Calculations on Pd$_{2}$CuGe$_{4}$ (R$\bar{3}$m) with r²SCAN yield an energy above hull of 141 meV/atom, a cohesive energy of 4.04 eV/atom, a states at Fermi level of 0.34 per eV per atom, an unenhanced Sommerfeld coefficient of 5.53 mJ/(mol K²) and a density of 7.92 g/cm³.
Calculations on VFePt$_{6}$ (P4/mmm) with r²SCAN yield an energy above hull of 0.0 meV/atom, a cohesive energy of 5.85 eV/atom, a states at Fermi level of 0.71 per eV per atom, an unenhanced Sommerfeld coefficient of 13.36 mJ/(mol K²), a density of 18 g/cm³ and a formation energy with spin-orbit coupling of -0.404 eV/atom.
With r²SCAN, we obtain for CeEuV$_{2}$O$_{8}$ (I$\bar{4}$m2) an energy above hull of 0.0 meV/atom, a cohesive energy of 6.35 eV/atom, a states at Fermi level of 0.89 per eV per atom, an unenhanced Sommerfeld coefficient of 25.1 mJ/(mol K²) and a density of 5.04 g/cm³.
With r²SCAN, we obtain for Ti4NbCo3 (Pmmm) an energy above hull of 84 meV/atom, a cohesive energy of 5.14 eV/atom, a states at Fermi level of 0.76 per eV per atom, an unenhanced Sommerfeld coefficient of 14.40 mJ/(mol K²) and a density of 6.72 g/cm³.
Calculations on SrMg$_{7}$Zn$_{5}$ (Imm2) with r²SCAN yield an energy above hull of 10 meV/atom, a cohesive energy of 1.75 eV/atom, a states at Fermi level of 0.30 per eV per atom, an unenhanced Sommerfeld coefficient of 9.4 mJ/(mol K²) and a density of 3.75 g/cm³.
Calculations on La$_{2}$RhSn$_{4}$ (Amm2) with r²SCAN yield an energy above hull of 29 meV/atom, a cohesive energy of 4.55 eV/atom, a states at Fermi level of 0.53 per eV per atom, an unenhanced Sommerfeld coefficient of 8.68 mJ/(mol K²), a density of 7.49 g/cm³ and a formation energy with spin-orbit coupling of -0.788 eV/atom.
Calculations on Sr2Mg12Ag7 (P-6) with r²SCAN yield an energy above hull of 36 meV/atom, a cohesive energy of 2.27 eV/atom, a states at Fermi level of 0.44 per eV per atom, an unenhanced Sommerfeld coefficient of 21.6 mJ/(mol K²) and a density of 4.28 g/cm³.
Calculations on LaCu$_{4}$Al (P$\bar{6}$m2) with r²SCAN yield an energy above hull of 68 meV/atom, a cohesive energy of 4.06 eV/atom, a states at Fermi level of 0.59 per eV per atom, an unenhanced Sommerfeld coefficient of 8.34 mJ/(mol K²) and a density of 7.14 g/cm³.
With r²SCAN, we obtain for Y$_{5}$Co$_{2}$Rh (I4/mcm) an energy above hull of 51 meV/atom, a cohesive energy of 4.70 eV/atom, a states at Fermi level of 0.81 per eV per atom, an unenhanced Sommerfeld coefficient of 15.28 mJ/(mol K²) and a density of 6.00 g/cm³.
With r²SCAN, we obtain for AuInSn (P-1) an energy above hull of 85 meV/atom, a cohesive energy of 3.15 eV/atom, a states at Fermi level of 0.29 per eV per atom, an unenhanced Sommerfeld coefficient of 2.01 mJ/(mol K²), a density of 10 g/cm³ and a formation energy with spin-orbit coupling of -0.126 eV/atom.
With r²SCAN, we obtain for HfCoRuIn (F-43m) an energy above hull of 88 meV/atom, a cohesive energy of 5.32 eV/atom, a states at Fermi level of 0.14 per eV per atom, an unenhanced Sommerfeld coefficient of 1.28 mJ/(mol K²), a density of 11.85 g/cm³ and a formation energy with spin-orbit coupling of -0.377 eV/atom.
Calculations on americium nitride (AmN) (Fm$\bar{3}$m) with r²SCAN yield an energy above hull of 0.0 meV/atom, a cohesive energy of 4.84 eV/atom, a states at Fermi level of 1.02 per eV per atom, an unenhanced Sommerfeld coefficient of 4.80 mJ/(mol K²), a density of 13.64 g/cm³ and a formation energy with spin-orbit coupling of -1.411 eV/atom. Experimentally, it has a density of 13620 kg/m³ (298 K).
With r²SCAN, we obtain for MnRh$_{3}$Al$_{2}$ (P4/mmm) an energy above hull of 15 meV/atom, a cohesive energy of 5.41 eV/atom, a states at Fermi level of 0.24 per eV per atom, an unenhanced Sommerfeld coefficient of 3.42 mJ/(mol K²) and a density of 8.56 g/cm³.
With r²SCAN, we obtain for ordered Rb$_{0.5}$K$_{0.5}$GaPb (P4mm) an energy above hull of 80 meV/atom, a cohesive energy of 2.36 eV/atom, a states at Fermi level of 0.22 per eV per atom, an unenhanced Sommerfeld coefficient of 1.53 mJ/(mol K²), a density of 5.69 g/cm³ and a formation energy with spin-orbit coupling of -0.230 eV/atom.
Calculations on V$_{6}$CrRh (Cmmm) with r²SCAN yield an energy above hull of 23 meV/atom, a cohesive energy of 4.80 eV/atom, a states at Fermi level of 0.70 per eV per atom, an unenhanced Sommerfeld coefficient of 13.12 mJ/(mol K²) and a density of 7.38 g/cm³.
Calculations on Rb$_{4}$Ce$_{3}$VS$_{8}$ (R$\bar{3}$m) with r2SCAN+rVV10 yield an energy above hull of 60 meV/atom, a cohesive energy of 4.75 eV/atom, a states at Fermi level of 0.94 per eV per atom, an unenhanced Sommerfeld coefficient of 35.5 mJ/(mol K²) and a density of 4.05 g/cm³.
Calculations on Sr$_{2}$NiPt$_{3}$Sn$_{4}$ (P$\bar{4}$m2) with r²SCAN yield an energy above hull of 20 meV/atom, a cohesive energy of 4.58 eV/atom, a states at Fermi level of 0.46 per eV per atom, an unenhanced Sommerfeld coefficient of 10.7 mJ/(mol K²), a density of 9.47 g/cm³ and a formation energy with spin-orbit coupling of -0.722 eV/atom.
Calculations on CaAg3O4 (Pm-3n) with r²SCAN yield an energy above hull of 12 meV/atom, a cohesive energy of 3.72 eV/atom, a states at Fermi level of 0.35 per eV per atom, an unenhanced Sommerfeld coefficient of 6.56 mJ/(mol K²) and a density of 6.64 g/cm³.
Calculations on Ca$_{3}$Fe$_{2}$Ge$_{7}$ (Cmmm) with r²SCAN yield an energy above hull of 144 meV/atom, a cohesive energy of 3.85 eV/atom, a states at Fermi level of 0.51 per eV per atom, an unenhanced Sommerfeld coefficient of 14.4 mJ/(mol K²) and a density of 5.29 g/cm³.
Calculations on ordered Sr$_{1.5}$Ca$_{0.5}$Au$_{3}$Sn$_{2}$ (R$\bar{3}$m) with r²SCAN yield an energy above hull of 34 meV/atom, a cohesive energy of 3.62 eV/atom, a states at Fermi level of 0.35 per eV per atom, an unenhanced Sommerfeld coefficient of 5.74 mJ/(mol K²), a density of 9.43 g/cm³ and a formation energy with spin-orbit coupling of -0.689 eV/atom.
With r²SCAN, we obtain for ordered Zr$_{1.5}$Ti$_{0.5}$In (Cmmm) an energy above hull of 44 meV/atom, a cohesive energy of 4.71 eV/atom, a states at Fermi level of 0.76 per eV per atom, an unenhanced Sommerfeld coefficient of 5.37 mJ/(mol K²) and a density of 7.09 g/cm³.
With r²SCAN, we obtain for Ag$_{4}$Zn$_{8}$In (Pmm2) an energy above hull of 51 meV/atom, a cohesive energy of 1.97 eV/atom, a states at Fermi level of 0.24 per eV per atom, an unenhanced Sommerfeld coefficient of 7.3 mJ/(mol K²) and a density of 8.35 g/cm³.
Calculations on MgZr$_{2}$Ir$_{9}$ (P4/mmm) with r²SCAN yield an energy above hull of 56 meV/atom, a cohesive energy of 7.01 eV/atom, a states at Fermi level of 0.84 per eV per atom, an unenhanced Sommerfeld coefficient of 23.8 mJ/(mol K²), a density of 17.68 g/cm³ and a formation energy with spin-orbit coupling of -0.567 eV/atom.
Calculations on SrRuIrGa2 (I-4m2) with r²SCAN yield an energy above hull of 64 meV/atom, a cohesive energy of 4.63 eV/atom, a states at Fermi level of 0.56 per eV per atom, an unenhanced Sommerfeld coefficient of 6.60 mJ/(mol K²), a density of 9.00 g/cm³ and a formation energy with spin-orbit coupling of -0.447 eV/atom.